First-principles data

[HSE06] Hf3GeO8 (space group P-43m), Ge(i) center: transition level above valence band (-1/-2) = 4.21 eV, transition level below conduction band (-1/-2) = 1.89 eV
[HSE06] silicon nitride (space group P6_3/m), diffusion of interstitial vanadium, β-phase, doubly positive, unpaired electrons: 3: migration barrier (along [0 0 1]) = 0.99 eV